{"formula": "Ta-Nb-Ni compound TaNbNi2", "sg": "P4/mmm, No. 123", "xc": "PBEsol", "unit-cell volume [Å³]": 55.25, "number of formula units Z": 1}
{"formula": "beta-Sn-type InSb", "xc": "PET-OMat-S (machine-learned potential)", "cell volume V (Z = 2) [Å³]": 113.1}
{"formula": "kaolinite Al2Si2O5(OH)4", "xc": "r2SCAN+rVV10", "unit cell volume (17 atoms) [Å³]": 162.0, "volume per atom [Å³]": 9.530}
{"formula": "In1 S2 Se1 Y4", "sg": "I-4m2, No. 119", "xc": "PBEsol", "cell volume [Å³]": 370.6, "number of atoms in the cell": 16}
{"formula": "magnesium indium tin oxide MgIn2SnO6", "sg": "R3, No. 146", "xc": "r2SCAN", "cell volume (hexagonal axes, 30 atoms) [Å³]": 358.7, "volume per atom [Å³]": 11.96}
{"formula": "NiCuAl", "sg": "P3m1", "xc": "EAM (force field)", "remark": "doubtful: it relaxed to a cell whose proportions differ from the given one's by over 8%", "unit cell volume [Å³]": 77.76, "number of atoms in the cell": 6}
{"formula": "thallium calcium fluoride TlCaF3", "sg": "R3c, No. 161", "xc": "r2SCAN", "cell volume (hexagonal axes) [Å³]": 523.8, "number of atoms in the cell": 30, "volume per atom [Å³]": 17.46}
{"formula": "potassium lanthanum selenide KLaSe2", "sg": "R-3m, No. 166", "xc": "r2SCAN+rVV10", "conventional cell volume (hexagonal axes, Z = 3) [Å³]": 381.8}